Calculated properties

r2SCAN+rVV10 with HSE06 band edges gives Ru(10-10)/1L GeSe (remark: the sheet didn't stay whole; this method failed a lab check: a barrier's change between two contacts, against spectra) a Schottky barrier Φ_n of 0.499 eV and a Schottky barrier Φ_p of 1.37 eV.

r2SCAN with HSE06 band edges gives the Ti5Sn3/InP(100) metal-semiconductor junction (remark: this method failed its lab check) a Schottky barrier Φ_n of 0.37 eV and a Schottky barrier Φ_p of 0.96 eV.

r2SCAN+rVV10 with HSE06 band edges predicts that monolayer Sb2Te3 on 1T-TaS2 (remark: this method failed a lab check: a barrier's change between two contacts, against spectra) has a Schottky barrier Φ_n of 0.444 eV and a Schottky barrier Φ_p of 0.290 eV.

r2SCAN+rVV10 with HSE06 band edges gives Bi(0001)/1L TiS3 (remark: this method failed a lab check: a barrier's change between two contacts, against spectra) a Schottky barrier Φ_n of 0.286 eV and a Schottky barrier Φ_p of 0.829 eV.

r2SCAN with hybrid band edges predicts that amorphous Al0.8Sc0.2O1.09N0.27 on GaN (remark: a learned potential made the glass; this method failed a lab check: barrier for electrons) has a conduction-edge offset (Al0.8Sc0.2O1.09N0.27 minus GaN) of 1.819 eV.

r2SCAN+rVV10 with HSE06 band edges predicts that the hexagonal PtSb(10-10)/orthorhombic Al2TiO5(011) contact (remark: this method failed a lab check: a barrier's change between two metals on one substrate) has a Schottky barrier Φ_n of 1.80 eV and a Schottky barrier Φ_p of 2.93 eV.

r2SCAN+rVV10 with HSE06 band edges gives the rhombohedral PdCoO2(01-12)/orthorhombic PbBi2S4(001) contact (remark: this method failed a lab check: a barrier's change between two metals on one substrate) a Schottky barrier Φ_n of -0.0453 eV and a Schottky barrier Φ_p of 1.33 eV.

r2SCAN with HSE06 band edges predicts that the HfSi2/β-Ga2O3(100) metal-semiconductor junction (remark: this method failed its lab check) has a Schottky barrier Φ_n of -0.02 eV and a Schottky barrier Φ_p of 4.20 eV.